{"compound": "C10H7BF2N2O2", "space_group": "P-1, triclinic", "method": "r²SCAN+rVV10", "compression modulus [GPa]": 13}